With r2SCAN, we obtain for the Y-Pd-Au compound Y2PdAu (P21/m) a unit cell volume (Z = 2) of 185.0 Å³.
With PBEsol, we obtain for the Hf-Al compound Hf3Al (Pmmn) a cell volume (Z = 2) of 158.9 Å³.
With BEEF-vdW, we obtain for the lead calcium telluride Pb3CaTe4 (Cmmm) a unit cell volume of 575.5 Å³ and a number of formula units Z of 2.
With PET-MAD-S 1.6 (machine-learned potential), we obtain for the potassium yttrium telluride KYTe2 (R-3m) a conventional cell volume (hexagonal axes, 12 atoms) of 427.4 Å³ and a volume per atom of 35.62 Å³.
Calculations on RuSnSi2As5 (Pca21) with r2SCAN+rVV10 yield a unit cell volume of 739.8 Å³ and a number of formula units Z of 4.
Calculations on Zn4S3O (P-43m) with PET-OMAD-S+D3(BJ) (machine-learned potential) yield a cell volume V of 133.5 Å³, a number of formula units Z of 1 and a volume per atom of 16.69 Å³.
With r2SCAN, we obtain for YScAlInN4 (Cm) a cell volume V of 193.4 Å³, a number of formula units Z of 2 and a volume per atom of 12.09 Å³.
Calculations on zinc-blende AlAs (F-43m) with GFN1-xTB (tight binding) yield a cell volume of 173.6 Å³ and a number of formula units Z of 4.
With r2SCAN, we obtain for the Cu-Ni-Sn compound Cu2Ni3Sn2 (C2/m) a unit-cell volume of 219.6 Å³ and a number of formula units Z of 2.
With r2SCAN, we obtain for the Mg-Sc-Ag compound Mg2Sc3Ag (P4/mmm) a volume of the conventional unit cell of 132.2 Å³, a number of formula units Z of 1 and a volume per atom of 22.03 Å³.
Calculations on Cs6Tl2YTe4F23 (P-1) with r2SCAN+rVV10 yield a volume of the conventional unit cell of 792.7 Å³ and a number of atoms in the cell of 36.
With r2SCAN+rVV10, we obtain for the potassium palladium uranium telluride K2Pd2UTe4 (C2/m) a unit cell volume (Z = 2) of 533.5 Å³.
With r2SCAN, we obtain for the gallium boride Ga7B3 (C2/m) a unit cell volume of 2618 Å³ and a number of atoms in the cell of 160.
With r2SCAN+rVV10, we obtain for In2ZrBr3Cl3 (R3) a cell volume (hexagonal axes) of 801.9 Å³ and a number of atoms in the cell of 27.
Calculations on EuOH (R-3m) with PBEsol yield a unit cell volume (hexagonal axes) of 237.2 Å³ and a number of formula units Z of 6.
With r2SCAN, we obtain for the scandium indium oxide ScInO3 (R3c) a volume of the conventional unit cell (hexagonal axes, 30 atoms) of 366.8 Å³.
With r2SCAN, we obtain for the iron iridium oxide Fe3IrO6 (R-3) a unit cell volume (hexagonal axes, Z = 6) of 633.6 Å³ and a volume per atom of 10.56 Å³.
With r2SCAN+rVV10, we obtain for CsYIn2I6 (R3) a cell volume (hexagonal axes, 30 atoms) of 1423 Å³ and a volume per atom of 47.44 Å³.
Calculations on InAlAsP (P3m1) with r2SCAN yield a cell volume V of 97.03 Å³ and a number of formula units Z of 1.
With r2SCAN+D3(BJ), we obtain for InSb2Se (R3m) a unit cell volume (hexagonal axes) of 343.6 Å³ and a number of formula units Z of 3.
Calculations on WSnS3Te (P3m1) with PBE+D3(BJ) yield a unit cell volume of 126.2 Å³ and a number of formula units Z of 1.
Calculations on RhIn2Sn (Cmcm) with r2SCAN yield a unit cell volume of 336.5 Å³ and a number of formula units Z of 4.
Calculations on the Sc-Zr compound ScZr2 (P63/mmc) with r2SCAN yield a unit cell volume (Z = 2) of 142.3 Å³.
Calculations on the potassium lanthanum hafnium oxide KLaHf2O6 (Amm2) with MACE-MPA-0 (machine-learned potential) yield a cell volume V (20 atoms) of 282.2 Å³.